Simulation summary

With r2SCAN+rVV10, we obtain for Tl2Ag2PuSe4 in C2/m a bulk elastic modulus of 42 GPa.